## rock-salt MgS, under +4.5% shear between [110] and [001]
MACE-MPA-0 (machine-learned potential) results
energy relative to the unstrained cell: 6.109 meV/atom
shear stress: 2.461 GPa

## TiNb3 [Cmcm]
r2SCAN meta-GGA results
density: 7.63 g/cm³
energy above competing phases: 33 meV/atom
cohesive energy: 5.96 eV/atom
states at Fermi level: 1.41 per eV per atom

## UAu2Al2 [P4/nmm]
r2SCAN meta-GGA results
volume: 20 Å³ per atom

## TiTaVAl$_{5}$ [P4/mmm, #123]
PET-OMAD-S (machine-learned potential) results
elastic constant C44: 95.84 GPa
Poisson's ratio (Hill average): 0.247